Calculated properties

CTaTi [P3m1, trigonal], neutral C monovacancy, 27-atom supercell, referenced to the pure elements
functional: DFT (PBEsol)
defect formation energy: 2.41 eV

As5In8P3 [R3m, rhombohedral], neutral In monovacancy (site 5 of 8), 48-atom supercell, referenced to the pure elements
functional: r2SCAN+D4
remark: doubtful: it includes the strain energy of another functional's geometry
defect formation energy: 4.13 eV

S5SeTe2Zn8 [P3m1, trigonal], neutral S-on-Te antisite (site 1 of 2), 64-atom supercell, referenced to the pure elements
functional: DFT (PBEsol)
defect formation energy: -1.17 eV

Sr2NiMoO6 [I4/m], neutral Ni vacancy, Ni-rich
functional: r2SCAN+U
defect formation energy: 4.37 eV

T2-B2SiTa5 [I4/mcm, tetragonal], neutral Ta monovacancy (4-fold site), 32-atom supercell, referenced to the pure elements
functional: r2SCAN+rVV10+SOC
remark: doubtful: it includes the strain energy of another functional's geometry
defect formation energy: 3.19 eV

Au4Zr [Pnma, orthorhombic], neutral Au monovacancy, Wyckoff position 4c at (0.18, 0.25, 0.7), Au-rich limit
functional: DFT (r2SCAN)
defect formation energy: 0.58 eV

RbKSn2Bi2 [P3m1], neutral Sn vacancy (site 1 of 2), 24-atom cell, from the pure elements
functional: r2SCAN+rVV10
remark: doubtful
defect formation energy: 1.42 eV

C2Mo3N2Nb [P-6m2, hexagonal], neutral Mo monovacancy (next to 6 C), 32-atom supercell, referenced to the pure elements
functional: PET-OMAD-S (machine-learned potential)
defect formation energy: 5.25 eV

Ta4AlC3 [P63/mmc], neutral Al vacancy, Al-rich
functional: DFT (r2SCAN)
defect formation energy: 1.91 eV

GeSiSrZn2 [I4mm, tetragonal], neutral Ge-on-Si antisite, 25-atom supercell, referenced to the pure elements
functional: optB88-vdW
remark: doubtful: it includes the strain energy of another functional's geometry
defect formation energy: -0.10 eV

Hf2Se10TaZr2 [P-3m1, trigonal], neutral Ta-on-Zr antisite, 45-atom supercell, referenced to the pure elements
functional: PET-OMAD-S (machine-learned potential)
remark: doubtful: it includes the strain energy of another functional's geometry
defect formation energy: 1.85 eV

GaO6Sc3 [Cmc21, orthorhombic], neutral O monovacancy (site 1 of 4), 40-atom supercell, referenced to the pure elements
functional: SevenNet-0 (machine-learned potential)
defect formation energy: 4.91 eV

AgAu4Pt [Cmmm, orthorhombic], neutral Au-on-Pt antisite, 36-atom supercell, referenced to the pure elements
functional: hybrid DFT (HSE06)
remark: doubtful: it includes the strain energy of another functional's geometry
defect formation energy: -0.06 eV

Ta5Ru6Pt [C2/m], neutral Ta vacancy (site 2 of 3), 24-atom cell, from the pure elements
functional: hybrid DFT (HSE06)
remark: doubtful: it includes the strain energy of another functional's geometry
defect formation energy: 3.79 eV

Pt4S4Se3Te [Pm, monoclinic], neutral S-on-Pt antisite (site 2 of 4), 24-atom supercell, referenced to the pure elements
functional: vdW-DF2
remark: doubtful: it includes the strain energy of another functional's geometry
defect formation energy: 2.07 eV

Al4CdP4Se [R3m, rhombohedral], neutral Al self-interstitial, 40-atom supercell, referenced to the pure elements
functional: hybrid DFT (HSE06)
defect formation energy: 3.76 eV

Fe4MnO8Zn [F-43m, cubic], neutral Mn-on-Fe antisite, 28-atom supercell, referenced to the pure elements
functional: DFT (PBEsol)
defect formation energy: -1.08 eV

Ta3In [Pm-3n], neutral Ta-on-In antisite, 32-atom cell, Ta-rich
functional: PET-MAD-S 1.6 (machine-learned potential)
defect formation energy: -0.32 eV

Au3GeSr [C2/m, monoclinic], neutral Au-on-Ge antisite, 30-atom supercell, referenced to the pure elements
functional: DFT (PBEsol)
defect formation energy: 0.61 eV

Pt5S4Se3Te3 [P1], neutral S-on-Se antisite (site 3 of 3), 30-atom cell, from the pure elements
functional: r2SCAN+D3(BJ)
defect formation energy: -0.08 eV